{"formula": "intermetallic Sc₃NiRu₂Sn₃", "sg": "P6̄2m, no. 189", "xc": "r2SCAN", "bulk modulus [GPa]": 128}
{"formula": "chalcopyrite lithium thioindate", "case": "nonmagnetic calculation", "xc": "r2SCAN+rVV10", "bulk modulus [GPa]": 42}
{"formula": "lanthanum iridium silicide (La₂IrSi₂)", "sg": "C2/m, no. 12", "xc": "r2SCAN", "bulk modulus [GPa]": 83}
{"formula": "yttrium osmium bromide (Y₄OsBr₄)", "sg": "C2/c, no. 15", "xc": "r2SCAN+rVV10", "bulk modulus [GPa]": 42}
{"formula": "rubidium sodium gold hydride (Rb₂NaAuH₆)", "sg": "I4/mmm, no. 139", "xc": "PET-MAD-S 1.6 (machine-learned potential)", "bulk modulus [GPa]": 15}
{"formula": "Cu₇Zr₁₆N₁₆Se₁₂", "sg": "Pm, no. 6", "xc": "r2SCAN", "bulk modulus [GPa]": 140}
{"formula": "intermetallic YAgCu", "sg": "I4mm, no. 107", "xc": "PET-OMAD-S (machine-learned potential)", "bulk modulus [GPa]": 86}
{"formula": "Cu", "sg": "Fm-3m", "xc": "r2SCAN", "bulk modulus [GPa]": 164, "expt.": "bulk modulus 131 GPa (approximate)"}